Simulation summary

Q: What does DFT (PBEsol) give for Ta3TiW2 (P4/mmm, No. 123)?
A: The bulk elastic modulus is 212 GPa.

Task: estimate the r2SCAN+U result for Ca2Mn2O5 (Pbam, No. 55).
Answer: bulk elastic modulus 122 GPa

Q: What does rVV10 give for CsH2PO4 (P21/m)?
A: The bulk elastic modulus is 27 GPa.

Task: estimate the DFT (PBEsol) result for Bi3Ir3O14RhZr (R-3m, No. 166).
Answer: bulk elastic modulus 212 GPa